{"formula": "zincblende zinc sulfide", "xc": "PBEsol", "unit cell volume [Å³]": 153.2, "number of atoms in the cell": 8, "volume per atom [Å³]": 19.15}
{"formula": "indium nitride", "xc": "PET-MAD-S 1.6 (machine-learned potential)", "unit cell volume [Å³]": 62.18, "number of formula units Z": 2}